DFT results

crystal, space group, functional, unit-cell volume [Å³], number of formula units Z, volume per atom [Å³]
Ta5WMo4, P4/mmm, EAM (force field), 167.3, 1, 16.73